{"formula": "TaWPd2", "sg": "P4mm", "xc": "PET-MAD-S 1.6 (machine-learned potential)", "E_f [eV per atom]": -0.1}
{"formula": "ZrAuPdAl", "sg": "F-43m", "xc": "DFT-LDA", "E_f [eV per atom]": -0.7}